Calculated properties

| formula | symmetry | method | remark | total magnetic moment [μB per formula unit] |
|---|---|---|---|---|
| D022 vanadium trialuminide | - | PBE0 | - | 0.00 |
| GdTiN2 | R-3m, no. 166 | GGA-PBE | - | 6.81 |
| Rb2Ga7Te | Cmce, no. 64 | r2SCAN+rVV10 | - | 0.00 |
| LuVSe2 | R-3m, no. 166 | r2SCAN meta-GGA | - | 2.43 |
| Cu3Ga | P6_3/mmc, no. 194 | r2SCAN meta-GGA | - | 0.00 |
| LiSrH2I | P4/nmm, no. 129 | r2SCAN meta-GGA | - | 0.00 |
| GdCuF6 | I4/m, no. 87 | r2SCAN meta-GGA | - | 5.00 |
| Ca2Au5Zn5 | Pmmm | r2SCAN meta-GGA | - | 0.00 |
| MnFe6Pt | P4/mmm | GGA-PBEsol | another spin order may be lower | 17.21 |
| AlNOF4 | Pbcm, no. 57 | r2SCAN+rVV10 | - | 0.00 |
| Cd2MnB2O6 | P-1, no. 2 | r2SCAN meta-GGA | - | 0.00 |
| As2TeS2 | Pnn2, no. 34 | r2SCAN+rVV10 | - | 0.00 |
| Na2CaCoF7 | Ima2 | PBE+U | another spin order may be lower | 4.00 |
| Sc2NbC2 | P3m1, no. 156 | r2SCAN+rVV10 | - | 0.00 |
| GaV4N2S | P-6m2, no. 187 | r2SCAN meta-GGA | - | 0.00 |
| FeNi6 | Immm | MS-PBEl | another spin order may be lower | 7.08 |
| AlVO3 | R-3, no. 148 | r2SCAN+U+rVV10 | the magnetic order is undecided | 0.00 |
| Sc2IrCrO8 | Cmmm, no. 65 | PBEsol+U+SOC | other calculations of this phase find no net moment | 2.21 |
| MnGe2SeTe2 | I4/mmm, no. 139 | r2SCAN+rVV10 | not the ground state | 4.99 |
| La3Cr2N6 | I4/mmm, no. 139 | GGA-PBEsol | - | 0.00 |
| β-Cu2HgI4 | I-42m | r2SCAN+rVV10 | - | 0.00 |
| CaNF | C2/m, no. 12 | r2SCAN meta-GGA | - | 0.00 |
| rubidium calcium carbonate fluoride | P-62m, no. 189 | r2SCAN meta-GGA | - | 0.00 |
| cotunnite-type lead bromide | - | r2SCAN+rVV10 | - | 0.00 |
| ScCrFe2C | P4/mmm | DFT-LDA | another spin order may be lower | 2.07 |
| HfOSe | P4/nmm, no. 129 | r2SCAN+rVV10 | - | 0.00 |
| UAsTe | P4/nmm | r2SCAN meta-GGA | - | 2.55 |
| Li2BaSrBi2 | P-6m2, no. 187 | r2SCAN+rVV10 | - | 0.00 |
| MoSbO5 | P1 | r2SCAN+rVV10 | - | 0.00 |
| L12 PtFe3 | Pm-3m, no. 221 | GGA-PBE | - | 8.42 |
| copper ditelluride | P-3m1, no. 164 | r2SCAN+D4 | - | 0.00 |
| ScMgRhPb | F-43m, no. 216 | r2SCAN meta-GGA | - | 0.00 |